{"formula": "Mn₂Hg₁₅O₃", "sg": "C2/m", "xc": "r²SCAN", "density [g/cm³]": 11.98, "cohesive energy [eV/atom]": 1.56, "states at Fermi level [per eV per atom]": 0.26}
{"formula": "Sc₂O₂Se", "sg": "P6₃/mmc", "xc": "r²SCAN", "density [g/cm³]": 4.66, "energy above competing phases [meV/atom]": 0, "cohesive energy [eV/atom]": 6.48}
{"formula": "NaErCl₄", "sg": "P2/c", "xc": "r2SCAN+rVV10", "density [g/cm³]": 3.53, "energy above competing phases [meV/atom]": -1}
{"formula": "AgReO4", "sg": "I41/amd", "xc": "r²SCAN", "density [g/cm³]": 6.25, "energy above competing phases [meV/atom]": 44, "cohesive energy [eV/atom]": 4.95, "measured": "AgReO4 (I41/a): density = 7.05 g/cm³ (298 K)"}
{"formula": "zircon-type BiVO₄", "xc": "r²SCAN", "density [g/cm³]": 6.26, "energy above competing phases [meV/atom]": -64, "cohesive energy [eV/atom]": 5.17, "measured": "density = 6.25 g/cm³ (dreyerite, X-ray)"}
{"formula": "BaNdFe₂O₅", "sg": "P4/mmm", "xc": "r2SCAN+U", "density [g/cm³]": 6.56, "energy above competing phases [meV/atom]": 16}
{"formula": "Ti₄SiTe₂", "sg": "I4/mcm", "xc": "PBE", "density [g/cm³]": 6.02, "energy above competing phases [meV/atom]": 3, "cohesive energy [eV/atom]": 5.08, "states at Fermi level [per eV per atom]": 0.69}
{"formula": "K₂PdI₆", "sg": "Fm3̄m", "xc": "r2SCAN+rVV10", "density [g/cm³]": 4.67, "energy above competing phases [meV/atom]": 21, "cohesive energy [eV/atom]": 2.50}
{"formula": "Tl₂HfF₆", "sg": "C2/c", "xc": "r2SCAN+rVV10", "density [g/cm³]": 8.43, "energy above competing phases [meV/atom]": -25, "cohesive energy [eV/atom]": 5.06}
{"formula": "Mn₃SiO₅", "sg": "C2/m", "xc": "r2SCAN+U", "density [g/cm³]": 3.67}
{"formula": "SrAl₂Ge₂", "sg": "P3̄m1", "xc": "r²SCAN", "density [g/cm³]": 4.12, "energy above competing phases [meV/atom]": -134, "cohesive energy [eV/atom]": 3.84, "states at Fermi level [per eV per atom]": 0.05}
{"formula": "Bi2SeS2", "sg": "R-3m", "xc": "r2SCAN+rVV10", "density [g/cm³]": 6.86, "energy above competing phases [meV/atom]": 42, "cohesive energy [eV/atom]": 3.20}
{"formula": "Na₃BiO₃", "sg": "P1̄", "xc": "PBE", "density [g/cm³]": 4.36, "cohesive energy [eV/atom]": 3.53}
{"formula": "ScVCo4Be2", "sg": "R-3m", "xc": "PBE", "density [g/cm³]": 6.55, "energy above competing phases [meV/atom]": 46, "cohesive energy [eV/atom]": 4.90, "states at Fermi level [per eV per atom]": 0.18}
{"formula": "Mg₇Ag₁₃", "sg": "Imm2", "xc": "r²SCAN", "density [g/cm³]": 7.26, "energy above competing phases [meV/atom]": 55, "cohesive energy [eV/atom]": 2.57, "states at Fermi level [per eV per atom]": 0.29}
{"formula": "SrCoO₃", "sg": "Cmcm", "xc": "r2SCAN+U", "density [g/cm³]": 4.07, "measured": "SrCoO3 (perovskite, Pm-3m): density = 5.605 g/cm³ (from unit-cell volume)"}